perovskite lanthanum rhodate, O-site N, Wyckoff position 8d at (0.2, 0.55, 0.7) by hybrid DFT (HSE06) => (0/-1) thermodynamic transition level above the valence band edge 1.37 eV, (0/-1) thermodynamic transition level below the conduction band edge 0.76 eV
Au(SeO3)Cl (P-1), Au vacancy, Wyckoff position 1a (0, 0, 0) by r2SCAN+rVV10 with HSE06 band edges (remark: further charges may be stable) => (+1/-1) thermodynamic transition level above the valence band edge 1.40 eV, (+1/-1) thermodynamic transition level below the conduction band edge 1.36 eV, (-1/-3) thermodynamic transition level above the valence band edge 2.52 eV, (-1/-3) thermodynamic transition level below the conduction band edge 0.23 eV
chalcopyrite InAlAs2 (I-42d), Al-site Si by r2SCAN+rVV10 with HSE06 band edges => (+1/0) thermodynamic transition level above the valence band edge 1.63 eV, (+1/0) thermodynamic transition level below the conduction band edge 0.01 eV
CsTa3O6(SeO3)2 (P-3m1), Ba on Cs's site by r2SCAN with HSE06 band edges (remark: further charges may be stable) => (+1/0) thermodynamic transition level above the valence band edge 4.13 eV, (+1/0) thermodynamic transition level below the conduction band edge 0.01 eV
perovskite potassium magnesium trifluoride (Pm-3m), F vacancy by r2SCAN with HSE06 band edges => (+1/0) thermodynamic transition level above the valence band edge 6.97 eV, (+1/0) thermodynamic transition level below the conduction band edge 2.64 eV, (0/-1) thermodynamic transition level above the valence band edge 8.59 eV, (0/-1) thermodynamic transition level below the conduction band edge 1.02 eV
rock-salt BaSe (Fm-3m), N on Se's site by r2SCAN+rVV10 with HSE06 band edges => (0/-1) thermodynamic transition level above the valence band edge 1.74 eV, (0/-1) thermodynamic transition level below the conduction band edge 1.07 eV
rhombohedral BTO (R3m), O interstitial by DD-RSH-CAM => (+2/+1) thermodynamic transition level above the valence band edge 0.55 eV, (+2/+1) thermodynamic transition level below the conduction band edge 4.68 eV, (+1/0) thermodynamic transition level above the valence band edge 1.55 eV, (+1/0) thermodynamic transition level below the conduction band edge 3.67 eV, (0/-2) thermodynamic transition level above the valence band edge 3.64 eV, (0/-2) thermodynamic transition level below the conduction band edge 1.58 eV
LaBiCu2O2S2 (P4mm), La-site Mg by r2SCAN with HSE06 band edges => (0/-1) thermodynamic transition level above the valence band edge 0.02 eV, (0/-1) thermodynamic transition level below the conduction band edge 1.40 eV
calcium metavanadate (C2/m), O-site Cl, atomic position 4i: 0.09, 0, 0.73 by r2SCAN with HSE06 band edges => (+1/0) thermodynamic transition level above the valence band edge 2.59 eV, (+1/0) thermodynamic transition level below the conduction band edge 1.92 eV
Al2Sn(BO3)2F2 (I4_1/amd), B-site Si by hybrid DFT (HSE06) => (+1/0) thermodynamic transition level above the valence band edge 2.51 eV, (+1/0) thermodynamic transition level below the conduction band edge 2.82 eV, (0/-1) thermodynamic transition level above the valence band edge 3.11 eV, (0/-1) thermodynamic transition level below the conduction band edge 2.22 eV
CuMg2AlSe4 (I-42m), H interstitial by r2SCAN with HSE06 band edges => (+1/-1) thermodynamic transition level above the valence band edge 1.39 eV, (+1/-1) thermodynamic transition level below the conduction band edge 1.33 eV
amorphous O0.6667Hf0.3333, Hf-site Zn, arithmetic mean over sites by hybrid DFT (HSE06) (remark: this method failed its lab check; a learned potential made the glass; the carrier often lies away from the defect) => (0/-2) thermodynamic transition level above the valence band edge 1.59 eV, (0/-2) thermodynamic transition level below the conduction band edge 4.03 eV
orthorhombic MgSiN2 (Pna21), N vacancy, site 4a at 0.11 0.16 0.42 by r2SCAN with HSE06 band edges => (+3/+2) thermodynamic transition level above the valence band edge 0.60 eV, (+3/+2) thermodynamic transition level below the conduction band edge 4.93 eV, (+2/+1) thermodynamic transition level above the valence band edge 0.92 eV, (+2/+1) thermodynamic transition level below the conduction band edge 4.61 eV, (+1/0) thermodynamic transition level above the valence band edge 3.67 eV, (+1/0) thermodynamic transition level below the conduction band edge 1.86 eV
In7GaP8 (F-43m), Ga vacancy by hybrid DFT (HSE06) (remark: further charges may be stable) => (+1/-3) thermodynamic transition level above the valence band edge 1.09 eV, (+1/-3) thermodynamic transition level below the conduction band edge 0.32 eV
tristrontium tungstate (P2_1/c), antisite W on the Sr sublattice by hybrid DFT (HSE06) => (+5/+4) thermodynamic transition level above the valence band edge 1.21 eV, (+5/+4) thermodynamic transition level below the conduction band edge 3.32 eV, (+4/+3) thermodynamic transition level above the valence band edge 3.65 eV, (+4/+3) thermodynamic transition level below the conduction band edge 0.88 eV, (+3/+2) thermodynamic transition level above the valence band edge 4.02 eV, (+3/+2) thermodynamic transition level below the conduction band edge 0.51 eV
chalcopyrite CuAlS2 (I-42d), interstitial H by hybrid DFT (HSE06) => (+1/-1) thermodynamic transition level above the valence band edge 1.30 eV, (+1/-1) thermodynamic transition level below the conduction band edge 1.85 eV